First-principles data

formula & space group & system & method & remark & result \\
\hline
PtCuF6 & Cc, No. 9 & - & r²SCAN+U & - & energy above hull (E_hull) 0.0 meV atom⁻¹; mass density 6.47 g/cc; formation energy per atom including spin-orbit coupling -1.697 eV atom⁻¹ \\
amorphous SiO2-Al2O3 (molar ratio 84.4:15.6) & - & - & r²SCAN+rVV10 & a learned potential made the glass & 300 K min. thermal conductivity (Cahill-Pohl) 1.1 W m-1 K-1; high-temperature minimum thermal conductivity (Cahill model) 1.3 W m-1 K-1; longitudinal speed of sound 6.15 km s⁻¹; vT 3.57 km s⁻¹ \\
PtIn2GeO6 & R3 & +3.6% uniaxial strain along [0001], other dimensions held & GGA-PBEsol & - & theoretical energy gap 0.00 eV \\
γ-CuTi & P4/nmm, No. 129 & +4.5% shear strain between [100] and [001] & GGA-PBEsol & - & electronic DOS in a window of about ±0.2 eV centered on the Fermi energy 0.600 states/eV per atom; avg. Fermi velocity vF 3.847 10⁵ m/s; strain-induced change in total energy 8.656 meV atom⁻¹; shear stress 4.338 GPa \\
VMg2N3 & Cmc2_1, No. 36 & Mg-on-vanadium antisite & r²SCAN with HSE06 band edges & - & trap depth Ec − Et (+3/+2) 2.76 eV \\
ordered Mg0.5Hg0.5S & P-4m2, No. 115 & -3% uniaxial strain along [100] & revM06 & - & theoretical minimum direct band gap 3.514 eV; strain-induced change in total energy 3.403 meV atom⁻¹; σ_uniaxial (tensile > 0) -1.450 GPa \\
Cs3PuO4(OH)2·3H2O & C2/c & - & r²SCAN & - & vibrational free energy F_vib at T = 50 K 148 meV atom⁻¹; vibrational free energy F_vib at T = 100 K 145 meV atom⁻¹; vibrational free energy F_vib at T = 200 K 132 meV atom⁻¹; vibrational free energy F_vib at T = 298 K 113 meV atom⁻¹; vibrational free energy F_vib at T = 600 K 24 meV atom⁻¹; vibrational free energy F_vib at T = 1000 K -140 meV atom⁻¹ \\
Sn2HfS3Se3 & P3m1, No. 156 & - & PET-OMAD-S+D3(BJ) (machine-learned potential) & - & Hill shear modulus 27.12 GPa; Young's modulus (Voigt–Reuss–Hill average) 67.65 GPa; C11 126.4 GPa; C12 34.94 GPa; C13 19.72 GPa; C33 48.51 GPa \\
IrV2Ti & Ama2, No. 40 & - & r²SCAN & - & net magnetic moment μ 0.00 μ_B/atom \\
MoYSbO7 & P-1, No. 2 & - & r²SCAN+rVV10 & - & ΔHf -2.39 eV atom⁻¹ \\
ScTlP2S6 & Fdd2, No. 43 & - & r²SCAN+rVV10 & - & effective mass of holes in the b direction 1.6 m₀; hole effective mass along the a axis 2.3 m₀; hole mass parallel to the c-axis 3.8 m₀ \\
Al4Sc2Ba6O15 & P2/c, No. 13 & - & r²SCAN & - & RMS atomic displacement (Al, a axis, 298 K) 0.067 Å; b-axis RMS displacement of Al at 298 K 0.062 Å; rms thermal displacement of Al atoms parallel to c at 298 K 0.064 Å; RMS atomic displacement (O, a axis, 298 K) 0.095 Å; b-axis RMS displacement of O at 298 K 0.093 Å; rms thermal displacement of O atoms parallel to c at 298 K 0.091 Å \\
bcc Ta (110)/rhombohedral LaAlO3 (10-14) interface & - & - & r²SCAN+rVV10 & - & minimum interfacial distance 1.98 Å; interface dipole potential 1.89 eV \\
Ac2SiCl2 & P-3m1, No. 164 & - & r²SCAN+rVV10 & - & valence-band hole effective mass within the ab plane 1.3 m₀; hole mass parallel to the c-axis 6.9 m₀ \\
NpTl2O2F4 & C2/m, No. 12 & - & r²SCAN+U & - & average Bader volume per Tl atom 27.8 Å^3; average Bader volume per Np atom 14.3 Å^3; average Bader volume per O atom 15.6 Å^3; average Bader volume per F atom 14.9 Å^3 \\
ZrCu2RbCsSe4 & P2, No. 3 & - & r²SCAN+rVV10 & - & average Bader volume per Cs atom 35.0 Å^3; average Bader volume per Rb atom 28.1 Å^3; average Bader volume per Cu atom 15.8 Å^3; average Bader volume per Zr atom 14.7 Å^3; average Bader volume per Se atom 34.0 Å^3 \\
GaRhV6 & Pm-3, No. 200 & - & vdW-DF3-opt1 & - & mean atomic volume 13.2 Å³ per atom \\
ZnSiAsP & Cc, No. 9 & Nb incorporated on the Si sublattice & r²SCAN with HSE06 band edges & - & trap level Et − Ev (+1/0) 0.57 eV; trap depth Ec − Et (+1/0) 1.24 eV; trap level Et − Ev (0/−1) 1.30 eV; trap depth Ec − Et (0/−1) 0.50 eV \\
Al2GaV & I-4m2, No. 119 & - & r²SCAN & - & aluminum 3p occupation number per atom 2.1; band center ε_3p − EF of occupied Al states -4.49 eV \\
InAl3N4 & Cm & - & HSE & - & net magnetic moment μ 0.00 μ_B/atom \\
Ga2In2La3 & C2/m, No. 12 & - & r²SCAN & - & electric field gradient (EFG) Vzz at indium nuclei -7.71 ×10²¹ V/m²; In-site field-gradient asymmetry parameter 0.59; absolute value of the nuclear quadrupole coupling constant of indium 144 MHz; highest zero-field quadrupole resonance frequency of the In nuclei 23.3 MHz; electric field gradient (EFG) Vzz at gallium nuclei -2.60 ×10²¹ V/m²; Ga-site field-gradient asymmetry parameter 0.84 \\
amorphous Y2O3-doped HfO2 (8.1 mol% Y2O3) & - & - & r²SCAN & a learned potential made the glass & static k value 19.229 \\
GaMnFe2 & Immm, No. 71 & - & r²SCAN & - & ΔHf -0.06 eV atom⁻¹ \\
CoSCl & Pmmn & - & r²SCAN+rVV10 & - & energy above hull (E_hull) 83 meV atom⁻¹; cohesive energy of the solid 3.83 eV atom⁻¹; mass density 3.97 g/cc \\
CaGa3Al & I4mm & Ca 2p core level, reference: calcium, in space group 225 & r²SCAN & - & binding energy EB (EF = 0) 346.19 eV; core-level shift (CLS) -0.01 eV; initial-state CLS -0.23 eV; final-state screening contribution to the chemical shift 0.22 eV \\
YCuS2 & P212121 & - & r²SCAN & - & RMS atomic displacement (S, a axis, 298 K) 0.094 Å; b-axis RMS displacement of S at 298 K 0.088 Å; rms thermal displacement of S atoms parallel to c at 298 K 0.087 Å \\
RbNbO9S2 & Pnma, No. 62 & - & r²SCAN & - & electric field gradient (EFG) Vzz at rubidium nuclei 2.90 ×10²¹ V/m²; Rb-site field-gradient asymmetry parameter 0.26; absolute value of the nuclear quadrupole coupling constant of rubidium 9.36 MHz; highest zero-field quadrupole resonance frequency of the Rb nuclei 4.73 MHz; electric field gradient (EFG) Vzz at niobium nuclei -5.26 ×10²¹ V/m²; Nb-site field-gradient asymmetry parameter 0.64 \\
Os2CaO6 & P-31m, No. 162 & - & r²SCAN & - & ΔHf -1.66 eV atom⁻¹ \\
Nb4GeC2As & P-6m2 & - & r²SCAN & - & shear modulus 116 GPa; Young modulus 294 GPa; ν 0.27; mass density 7.85 g/cc; bulk modulus under hydrostatic loading 210 GPa; elastic anisotropy index Aᵁ 0.67 \\
C5H11Cl2N3 & P2_1, No. 4 & - & r²SCAN+rVV10 & - & me* along a 1.6 m₀; b-axis electron effective mass 6.9 m₀ \\
BeZnS2 & Pmn2_1, No. 31 & - & r²SCAN & - & CBM effective mass 0.41 m₀ \\
Ga3Pd4La2 & Cmce, No. 64 & - & r²SCAN & - & bare intraband plasma frequency ħω_p 2.56 eV; lowest principal unscreened plasma frequency 2.39 eV; energy of the lowest plasmon mode 12.71 eV; Q_LSP (−ε′/ε″) at 633 nm 0.19; solar absorptance of an opaque sample 42 %; visible transmittance T_vis at a film thickness of 10 nm 30 % \\